Simulation summary

According to r2SCAN with HSE06 band edges, H-terminated diamond (100) contacted by Gd₃Si₅ (remark: this method failed its lab check; 4f levels left out) has an n-SBH of 3.47 eV and a p-SBH of 1.83 eV.

At the r2SCAN with HSE06 band edges level, diamond (100) contacted by VNi₂Ga (remark: this method failed its lab check) shows an n-SBH of 3.87 eV and a p-SBH of 1.43 eV.

At the r2SCAN+rVV10 with HSE06 band edges level, hexagonal Zn (0001)/cubic ZnS (110), lattice match 4 (remark: this method failed a lab check: a barrier's change between two metals on one substrate) shows an n-SBH of 1.47 eV and a p-SBH of 1.93 eV.

According to r2SCAN+rVV10 with HSE06 band edges, Pm-3m NdCd(100) on Fd-3m ZnRh2O4(100) (remark: this method failed a lab check: a barrier's change between two metals on one substrate; 4f levels left out) has an n-SBH of 1.09 eV and a p-SBH of 1.84 eV.

At the r2SCAN+rVV10 with HSE06 band edges level, P63/mmc Zr(0001) on C2/m In2Ge2O7(110) (remark: this method failed a lab check: a barrier's change between two metals on one substrate) shows an n-SBH of -0.272 eV and a p-SBH of 4.15 eV.

According to r2SCAN+rVV10 with HSE06 band edges, bcc Ta (110)/orthorhombic AlO₂H (100) (remark: this method failed a lab check: a barrier's change between two metals on one substrate) has an n-SBH of 2.95 eV and a p-SBH of 4.90 eV.

At the r2SCAN+rVV10 with HSE06 band edges level, Co (0001) bonded to thortveitite-structured Sc₂Si₂O₇ (111) shows an n-SBH of 2.48 eV.

According to r2SCAN with HSE06 band edges, Ge (110) contacted by Sr₅Ge₃ has an n-SBH of 0.557 eV and a p-SBH of 0.0955 eV.

At the r2SCAN+rVV10 with HSE06 band edges level, Ag (001) bonded to zircon-structured HfSiO₄ (100) shows an n-SBH of 2.58 eV.

According to r2SCAN with HSE06 band edges, AlGaAs₂ (001) contacted by Hf (remark: this method failed a lab check: a barrier's change between two contacts on one III–V crystal; this method failed a lab check: a barrier's change between two nitrides or other such compounds on Si or Ge) has an n-SBH of 0.677 eV and a p-SBH of 1.06 eV.

According to r2SCAN+rVV10 with HSE06 band edges, P42/mnm RuO2(110) on Pmn21 Cu2HgSiSe4(010) (remark: this method failed a lab check: a barrier's change between two metals on one substrate) has an n-SBH of 0.33 eV and a p-SBH of 0.71 eV.

According to r2SCAN with hybrid band edges, amorphous Y0.6Al0.4O1.5 on 4H-SiC (remark: a learned potential made the glass; this method failed a lab check: barrier for electrons) has a conduction band offset (CBO, Y₀.₆Al₀.₄O₁.₅ minus 4H-SiC) of 0.759 eV.

At the r2SCAN+rVV10 with HSE06 band edges level, monolayer arsenene in contact with CuZn (110) (remark: this method failed a lab check: a barrier's change between two contacts, against spectra) shows an n-SBH of 0.563 eV and a p-SBH of 1.542 eV.

According to r2SCAN with HSE06 band edges, Ni2In on GaN(10-10) (remark: this method failed its lab check) has an n-SBH of 1.53 eV and a p-SBH of 1.62 eV.

At the r2SCAN with HSE06 band edges level, Cu on ZnS(001) (remark: this method failed a lab check: a barrier's change between two contacts on one III–V crystal; this method failed a lab check: a barrier's change between two nitrides or other such compounds on Si or Ge) shows an n-SBH of 1.45 eV and a p-SBH of 1.91 eV. Measurements on Cu on ZnS find a Schottky barrier for electrons of 1.75 eV (300 K, n-type; average where reported values spread).

At the r2SCAN+rVV10 with HSE06 band edges level, bcc Cr (100)/monoclinic CaGa₄O₇ (100) (remark: this method failed a lab check: a barrier's change between two metals on one substrate) shows an n-SBH of 0.54 eV and a p-SBH of 3.94 eV.